Calculated properties

| formula | symmetry | method | remark | exothermicity of reaction with solid S [eV per S atom] |
|---|---|---|---|---|
| Fe3GaSi2 | P6/mmm | DFT-r2SCAN | the crystal is unstable | 1.563 |